crystal & symmetry & case & functional & remark & result \\
\hline
bridgmanite (MgSiO3) & Pnma & Al on Mg's site, in the growth that favours it most & r2SCAN with HSE06 band edges & further charges may be stable & formation energy (E$_F$ = E$_g$/2) 0.66 eV \\
Ba1 Sn2 & P-3m1 & - & r2SCAN meta-GGA & - & reflectance at 450 nm 50 %; reflectance at 550 nm 48 %; reflectance at 633 nm 48 %; reflectance at 650 nm 48 % \\
Ag3 Ga1 Mg3 Zn2 & P-62m & - & r2SCAN meta-GGA & - & absorption cross section per particle volume (C$_{abs}$/V) for a small sphere immersed in water, 400 to 700 nm 10 μm²/μm³; absorption cross section per particle volume (C$_{abs}$/V) for a small sphere immersed in water, 700 to 1350 nm 3.5 μm²/μm³ \\
GdLu2Al5O12 & I41/acd & - & an estimate of Ce³⁺'s light (r2SCAN+U ΔSCF and a learned potential's force constants, scaled to measurement) & - & estimated Ce³⁺ 5d→4f emission energy 2.50 eV \\
Ag4Zn3 & I4/mmm & neutral Ag vacancy (site 1 of 2), 35-atom cell, Zn-rich & vdW-DF2 & doubtful: it includes the strain energy of another functional's geometry & formation energy E$_f$ -0.6 eV \\
Ba2LuInSe5 & Cmc21 & at 300 K & r2SCAN+rVV10 & - & median speed of heat-carrying phonons along the lowest-κ direction 1.3 km/s; median relaxation time of heat-carrying phonons along the lowest-κ direction 22 ps \\
TiPd5Al2 & I4/mmm & - & r2SCAN meta-GGA & - & bulk modulus B$_0$ 182 GPa \\
Pb/InP(001) interface & - & - & r2SCAN with HSE06 band edges & this method failed a lab check: a barrier's change between two contacts on one III–V crystal; this method failed a lab check: a barrier's change between two nitrides or other such compounds on Si or Ge & n-type Schottky barrier 0.59 eV; p-type Schottky barrier 0.75 eV \\